Simulation summary

Cu2SSeTeZr (space group C2/m, monoclinic) (at 300 K) was studied in r2SCAN meta-GGA, where its lattice thermal conductivity along the a axis equals 1.9 W m⁻¹ K⁻¹, its b-direction phonon thermal conductivity kph equals 3.7 W m⁻¹ K⁻¹ and its κL,c equals 1.0 W m⁻¹ K⁻¹.